Computed values

According to r2SCAN+rVV10, ZrU3K4S8 (R-3m, no. 166) has an EFG Vzz (Zr) of -0.88 ×10²¹ V/m², a ηQ(Zr) of 0.00, a Zr quadrupolar coupling magnitude of 3.73 MHz and a highest ν_NQR(Zr) of 1.12 MHz.
At the r2SCAN level, Sc4AlC2Bi (P-6m2) shows a Fermi-level DOS including spin-orbit effects of 0.34 per eV per atom.
At the r2SCAN level, tetragonal Na3SbS4 (P-421c, no. 114) shows a mean energy of the longitudinal polar phonons of 23 meV.
At the Boltzmann equation in the hybrid HSE06 level, Magnéli phase V4O7 shows a relative coherence contribution to the lattice thermal conductivity at 300 K (BTE, HSE06) of 5.63 % and a HSE06-BTE average phonon linewidth normalized by frequency at 300 K of 1.32 %.
According to PBEsol, TlNi5 (Cmmm, no. 65) has a formation enthalpy of 0.15 eV/atom.
According to PBEsol, Sc2MgB6 (P6/mmm, no. 191) has a lowest optical-branch frequency at the BZ center (negative for an imaginary mode) of 271.1 cm^-1, a phonon resistivity ρph perpendicular to c at T = 300 K of 24.80 μΩ cm, a phonon contribution to the c-axis resistivity at 300 K of 7.946 μΩ cm, a λe-ph of 0.301 and a mean free path le of conduction electrons at 300 K of 12.50 nm.
At the r2SCAN+rVV10 shifted to the HSE06 gap level, Ag3Sc3HfTe8 (R-3m) shows a calculated energy difference ΔE (absorption onset minus band gap) of 0.42 eV, a direct-transition absorption onset at α = 10 × 10⁴ cm⁻¹ of 1.85 eV, a direct-transition absorption coefficient α(589 nm) of 27 per μm and a η_max of an ideal 0.5 μm thick solar cell (direct transitions only) of 16.2 %.
At the r2SCAN+rVV10 with dielectric-dependent hybrid r2SCAN band edges level, the CuInSe2 (110)/InGaAs2 (112) [zincblende (110)] interface, fit 2 (remark: not checked against measurements) shows a valence band lineup (CuInSe2 measured from InGaAs2) of -0.25 eV and a conduction band lineup (CuInSe2 measured from InGaAs2) of -0.07 eV.
According to r2SCAN, SnTiZrC (P-3m1, no. 164) has a mean imaginary part of the interband dielectric function from 800 to 2500 nm of 26.
According to r2SCAN, ZnCo3Ti4 (Pmmm, no. 47) has a N(EF) of 0.60 per eV per atom.
According to r2SCAN, Rh3RuY2Si4 (P-4m2, no. 115) has a formation enthalpy of -1.15 eV/atom.
At the r2SCAN+U level, the (11-1) surface of AgNi(CO3)2 (C2/c) (ending in O over O and Ag, from the bulk band edges) shows a surface ionization potential of 6.85 eV.